Calculated properties

* triclinic PbMnGe2Cl8 (P-1): r²SCAN+U+rVV10 hole density-of-states effective mass 4.9 m_e, N_V (300 K) 2.7e+20 cm^-3, splitting between the top valence band and the next same-spin band 0.14 eV
* monoclinic antimony(III) selenide (P21/m): r²SCAN+rVV10 hole density-of-states effective mass 0.41 m_e, N_V (300 K) 6.5e+18 cm^-3, E(VB) − E(VB−1) 0.33 eV
* monoclinic InNpI6 (C2): r²SCAN+rVV10 hole density-of-states effective mass 7.1 m_e, N_V (300 K) 4.8e+20 cm^-3, splitting between the top valence band and the next same-spin band 0.10 eV
* monoclinic NbSe2Br2 (C2/m): r²SCAN+rVV10 hole density-of-states effective mass 3.4 m_e, N_V (300 K) 1.6e+20 cm^-3, E(VB) − E(VB−1) 0.79 eV
* monoclinic ordered Hf0.5Zr0.5Se0.5S2.5 (Pm): r²SCAN+rVV10 hole density-of-states effective mass 2.0 m_e, N_V (300 K) 6.9e+19 cm^-3, E(VB) − E(VB−1) 0.11 eV
* Fe4Te3Se (Cmm2): r²SCAN+rVV10 hole density-of-states effective mass 1.5 m_e, N_V (300 K) 4.8e+19 cm^-3, splitting between the top valence band and the next same-spin band 0.20 eV
* MnAu2F8 (P-1): r²SCAN+U+rVV10 hole density-of-states effective mass 13 m_e, N_V (300 K) 1.2e+21 cm^-3, splitting between the top valence band and the next same-spin band 0.33 eV
* monoclinic tantalum(IV) selenide (Pm): r²SCAN+rVV10 hole density-of-states effective mass 4.8 m_e, N_V (300 K) 2.6e+20 cm^-3, splitting between the top valence band and the next same-spin band 0.11 eV
* Sc2S2ICl (Pmm2): r²SCAN+rVV10 hole density-of-states effective mass 1.2 m_e, N_V (300 K) 3.2e+19 cm^-3, E(VB) − E(VB−1) 0.38 eV
* monoclinic C5H7ClNO4PZn (P21/c): r²SCAN+rVV10 hole density-of-states effective mass 11 m_e, N_V (300 K) 9.2e+20 cm^-3, E(VB) − E(VB−1) 0.00 eV
* monoclinic CdAsSe2Cl (C2/m): r²SCAN+rVV10 hole density-of-states effective mass 1.5 m_e, N_V (300 K) 4.4e+19 cm^-3, E(VB) − E(VB−1) 0.12 eV
* monoclinic Cm(NO3)(OH)2 (P21): r²SCAN+rVV10 hole density-of-states effective mass 14 m_e, N_V (300 K) 1.3e+21 cm^-3, splitting between the top valence band and the next same-spin band 0.09 eV
* orthorhombic plumbous oxide (Fmm2): r²SCAN+rVV10 hole density-of-states effective mass 1.6 m_e, N_V (300 K) 5.3e+19 cm^-3, E(VB) − E(VB−1) 1.01 eV
* triclinic (NH4)2Zn5(HPO3)6·4H2O (P-1): r²SCAN+rVV10 hole density-of-states effective mass 13 m_e, N_V (300 K) 1.2e+21 cm^-3, E(VB) − E(VB−1) 0.00 eV